Computed values

Formula; Symmetry; Functional; Remark; Result
NiAs-type SnCu; -; DFT (PBEsol); -; cell volume (4 atoms) 73.32 Å³
V2Pt6B; Fm-3m; r2SCAN meta-GGA; -; cell volume (36 atoms) 523.3 Å³
AlGaAs2; Cm; DFT-LDA; -; "cell volume 178.1 Å³; number of formula units Z 2"
TeS2; C2; r²SCAN+D3(BJ); doubtful: it relaxed to a cell whose proportions differ from the given one's by over 8%; cell volume (Z = 2) 162.9 Å³